When Sc₂TiN₃ (#139) is calculated with r2SCAN, the fraction of the positive contribution to thermal expansion canceled by modes with negative Grüneisen parameters at 300 K (r2SCAN) is 0.00 %, the r2SCAN full-QHA average linear CTE at 300 K is 8.4 10⁻⁶/K and the mean (∂P/∂T)_V (300–1000 K, r2SCAN) is 6.55 MPa/K.